Within r2SCAN+U, Fe3O2F5 [#9] is found to have a cell volume V of 449.6 Å³, a number of formula units Z of 4 and a volume per atom of 11.24 Å³.
Within r²SCAN, RbB6 [#221] is found to have a cell volume V (7 atoms) of 77.42 Å³ and a volume per atom of 11.06 Å³.
Ir5Ni [#123] was studied in r²SCAN, where its cell volume V equals 81.65 Å³ and its number of atoms in the cell equals 6.
Within PET-MAD-S 1.6+D3(BJ) (machine-learned potential), Ga7AlSe5S3 [#156] is found to have a cell volume V of 372.2 Å³, a number of formula units Z of 1 and a volume per atom of 23.26 Å³.
KLi5Se3 [#38] was studied in r2SCAN+rVV10, where its cell volume V equals 343.6 Å³, its number of atoms in the cell equals 18 and its volume per atom equals 19.09 Å³.
Within r²SCAN, MnMoP2 [#194] (remark: doubtful) is found to have a cell volume V of 110.6 Å³, a number of atoms in the cell of 8 and a volume per atom of 13.82 Å³.
TiWGe [#189] was studied in GGA-PBE, where its cell volume V (Z = 3) equals 143.3 Å³ and its volume per atom equals 15.92 Å³.
RuRhCo2 [#156] was studied in SevenNet-l3i5 (machine-learned potential), where its cell volume V (4 atoms) equals 50.99 Å³.